Computed values

r2SCAN+rVV10 run on TaPtTe5 (space group Cmcm), (010) surface, ending in Te over 2 Te finished: cleavage energy = 22.2 meV/Å², azimuthally averaged tensile surface stress = 0.1 N/m
r2SCAN+rVV10 with HSE06 band edges run on monoclinic ZnAs2 (100)/orthorhombic SiS2 (010) heterojunction finished: ΔEv (ZnAs2 relative to SiS2) = 2.40 eV, ΔEc (ZnAs2 relative to SiS2) = -0.59 eV